First-principles data

Mg2HgZn3O6 (P3m1) was studied in TM (remark: doubtful: it includes the strain energy of another functional's geometry), where its E$_{form}$ equals -1.62 eV per atom.
NaCoGaF6 (P-31c) was studied in r²SCAN+U, where its E$_{form}$ equals -2.78 eV per atom.
Within revTPSS, SrAuZnGa (R3m, #160) (remark: doubtful: it includes the strain energy of another functional's geometry) is found to have an E$_{form}$ of -0.41 eV per atom.
WRuNi$_2$Ge$_2$ (P4mm, #99) was studied in DFT-HSE06, where its E$_{form}$ equals -0.05 eV per atom.
SrRhPdSi$_2$ (I$\bar{4}$m2, #119) was studied in DFT-r2SCAN, where its E$_{form}$ equals -0.83 eV per atom.
Zr$_6$As$_2$O (C2/m, #12) was studied in DFT-r2SCAN, where its E$_{form}$ equals -1.33 eV per atom.
Within DFT-PBEsol, Mg$_3$Hg$_3$Se$_5$Te (P3m1, #156) is found to have an E$_{form}$ of -0.67 eV per atom.
Fe2As (P4/nmm) was studied in DFT-r2SCAN, where its E$_{form}$ equals -0.03 eV per atom.
The random-alloy phase of Cu$_2$HgGe$_{0.267}$Sn$_{0.733}$S$_4$ (I$\bar{4}$2m, #121) was studied in DFT-r2SCAN, where its E$_{form}$ equals -0.38 eV per atom.
Within DFT-r2SCAN, ZrNbGe (P4/nmm, #129) is found to have an E$_{form}$ of -0.77 eV per atom.
1T-FeTe$_2$ was studied in r²SCAN+rVV10, where its E$_{form}$ equals -0.03 eV per atom. Experiment gives FeTe2 (Pnnm) a formation enthalpy of -17.2 kcal/mol (298 K).
Sc$_4$Hf$_2$C$_5$ (C2/m, #12) was studied in DFT-r2SCAN, where its E$_{form}$ equals -0.75 eV per atom.
A random alloy of Pt3In0.25Zn0.75 (Pm-3m) was studied in DFT-r2SCAN, where its E$_{form}$ equals -0.37 eV per atom.
Rb3Cu2ZnF9 (C2) was studied in r²SCAN+U, where its E$_{form}$ equals -2.53 eV per atom.
wurtzite BeSe was studied in DFT (LDA), where its E$_{form}$ equals -0.82 eV per atom.
BeCu2PbTe4 (P1) was studied in SevenNet-0 (machine-learned potential), where its E$_{form}$ equals -0.20 eV per atom.